Simulation summary

| Formula | Symmetry | System | Functional | Remark | Result |
|---|---|---|---|---|---|
| tetragonal Y2BiO2(001)/cubic MgRh2O4(100) interface | - | - | r²SCAN+rVV10 | - | shortest distance across 2.20 Å; interface dipole -1.20 eV |
| Ba3Pt2O7 | No. 9 | - | r²SCAN | - | mean Bader basin volume (Ba) 23.5 Å³; mean Bader basin volume (Pt) 15.0 Å³; mean Bader basin volume (O) 13.5 Å³ |
| Ru9Zn7Sb8 | No. 225 | dilute Cu dopant | r²SCAN | it replaces Ru; with a chemical potential of -0.12 eV for the replaced atom | heat of solution from its element -0.44 eV |
| Al7BN8 | No. 8 | arsenic interstitial (As_i) | HSE06 | - | emission width at 300 K (hole capture at charge 0) 0.71 eV |
| BiO(NO3) | No. 54 | chlorine dopant on an oxygen site (ClO), multiplicity 4, Wyckoff letter c, fractional position 0, 0.51, 0.25 | HSE06 | further charges may be stable | transition level above valence band (+1/-1) 2.29 eV; transition level below conduction band (+1/-1) 1.81 eV |
| ordered AgCd0.5Zn1.5GaS4 (010) surface | No. 1 | AgS termination above GaS and, on the other side, S termination above Ag | r²SCAN | - | mean surface energy 0.50 J/m²; mean tensile surface stress averaged over directions 0.2 N/m |
| Ge2Si | No. 12 | - | r²SCAN | - | density 4.40 g/cm³; energy above competing phases 7 meV/atom; cohesive energy 4.14 eV/atom |
| Al2SnI6 | No. 146 | - | rev-vdW-DF2 | - | volume 40 Å³ per atom |
| Si0.56Al0.17Ge0.16Zr0.11Ox glass | - | - | r²SCAN with HSE06's shift | a learned potential made the glass | theoretical Tauc gap 5.720 eV; refractive index at 633 nm 1.621 |
| SrCaAu2Ge2 | P-3m1 | - | r²SCAN | - | sizes of spin moments (with spin-orbit coupling, Ge) 0.14 μB; net spin moment (with spin-orbit coupling) 0.97 μB per formula unit |
| Zr5Ge3 | No. 193 | - | PBE0 | - | volume 20 Å³ per atom |
| CaPt3B | No. 187 | - | r²SCAN | - | unscreened plasma energy of free electrons 3.98 eV; least unscreened plasma energy over polarisations 3.88 eV; plasmonic quality −ε1/ε2 at 633 nm 0.03; sunlight absorbed by an opaque piece 39 %; daylight through a 10 nm film 16 %; width of hyperbolic range 0.00 eV |
| SnGe3Te4 | Pmn21 | 119Sn Mössbauer spectrum | r²SCAN+rVV10 | - | isomer shift against CaSnO3 or SnO2 (Sn) 3.36 mm/s; quadrupole splitting (Sn) 0.22 mm/s; field gradient Vzz (Sn) -2.36 ×10²¹ V/m²; field gradient's asymmetry (Sn) 0.84 |
| In2Sn5Bi2 | C2/m | 119Sn Mössbauer spectrum | r²SCAN+rVV10 | - | mean isomer shift against CaSnO3 or SnO2 2.91 mm/s |
| Cs3Zr7BCl20 | No. 167 | - | HSE06 | - | theoretical band gap 1.9 eV |
| Cr2Rh2C (10-11) surface | No. 166 | 9.3 Å thick | r²SCAN | doubtful | net moment 0.3 μB per atom |
| Ca2AuSi | No. 11 | - | r²SCAN | - | colour CIELAB (L*) 77; colour CIELAB (a*) -1; colour CIELAB (b*) 15; colour CIELAB (C*) 15 |
| Rb2Cu(O2)Cl4 | I4/mmm | - | r²SCAN+rVV10 | - | energy of formation -1.3 eV per atom |
| Cr2Rh3Pt3 | No. 47 | - | r²SCAN | - | states at the Fermi level per eV per atom of its element (Cr 3d) 1.07; states at the Fermi level per eV per atom of its element (Rh 4d) 1.19; states at the Fermi level per eV per atom of its element (Pt 5d) 0.71 |
| Hf3PtSe8 | No. 164 | (0001) in-plane biaxial strain of +1.6%, no out-of-plane cell relaxation | HSE06+D3(BJ) | - | lowest optical phonon at the zone centre (negative if imaginary) 18.65 cm⁻¹ |
| amorphous Al58Hf42 oxide | - | - | r²SCAN+rVV10 | a learned potential made the glass | density 6.390 g/cm³; Young's modulus 170.347 GPa; mean coordination of the cations 5.423; mean bond length 1.959 Å; formation energy -3.453 eV/atom |
| NbNi4Zn5 | P4/mmm | - | r²SCAN | - | states at the Fermi level per eV per atom of its element (Nb 4d) 0.91; states at the Fermi level per eV per atom of its element (Ni 3d) 0.68; states at the Fermi level per eV per atom of its element (Zn 3d) 0.013 |
| tetragonal MnIr(110)/hexagonal YCuO2(10-10) interface | - | - | r²SCAN+rVV10 | this method failed a lab check: work of separation | work of separation 1.99 J/m² |
| La3Au2 | No. 69 | - | r²SCAN+D3(BJ)-ATM | - | density of states within about 0.4 eV of the Fermi level 0.957 states/eV per atom |